intermetallic Ca2Zn3Ga in Fmmm, orthorhombic; r2SCAN; permittivity at 633 nm (ε1): -15; permittivity at 633 nm (ε2): 10